First-principles data

1. Co₂Zn₂Ni₃ (R3m): DFT-PBEsol largest local magnetic moment (spin contribution) 1.694 μB
2. TlPrS2 (R-3m): DFT-HSE06 largest local magnetic moment (spin contribution) 1.893 μB
3. MnIrO₄ (P2₁): HSE06+D3(BJ) (remark: doubtful) largest local magnetic moment (spin contribution) 3.253 μB
4. BaFeSO (P2₁/m): vdW-DF-C09 largest local magnetic moment (spin contribution) 3.133 μB
5. NiVO₄ (110) (C2/c), 13.6 Å thick layer: EV93 largest local magnetic moment (spin contribution) 1.407 μB
6. TaTi2O6 (P-31c): DFT-HSE06 largest local magnetic moment (spin contribution) 0.810 μB
7. Cu₂CrInO₄ (C2/m): AM05 (remark: not the ground state) largest local magnetic moment (spin contribution) 2.776 μB
8. ZrVBr6 (P-31m): DFT (LDA) largest local magnetic moment (spin contribution) 2.239 μB
9. ZnCrF₆ (R-3), +2.4% axial strain in the [0001] direction: PBEsol+U largest local magnetic moment (spin contribution) 1.993 μB
10. C₂₀H₁₂N₄NiS₈ (P-1), at a pressure of 4 GPa: HISS largest local magnetic moment (spin contribution) 0.144 μB
11. RbFeF6 (R-3m): SCAN largest local magnetic moment (spin contribution) 2.394 μB
12. Na₂NiBr₅ (I4mm): PBEsol+SOC largest local magnetic moment (spin contribution) 0.632 μB, highest atom-resolved orbital moment m_L in absolute value 0.017 μB
13. Co₃Ag₂Al (100) (C2/m), 16.2 Å thick layer: SOGGA largest local magnetic moment (spin contribution) 1.713 μB
14. GdNiP (P6₃/mmc): DFT-HSE06 largest local magnetic moment (spin contribution) 7.145 μB
15. Ca₂VO₄ (Pbam), in the ferromagnetic phase: sX-LDA largest local magnetic moment (spin contribution) 1.134 μB
16. Cs₂OsCl₆ (Fm-3m): DFT-HSE06 largest local magnetic moment (spin contribution) 1.622 μB